First-principles data

r²SCAN predicts that the (111) surface of ScCoC2 [P4/nmm] (no spin) has a surface energy per unit area of 1.67 J/m2.

r2SCAN+rVV10 predicts that the (01-12) facet of BiInO3 [R3c] has a surface energy per unit area of 0.92 J/m2.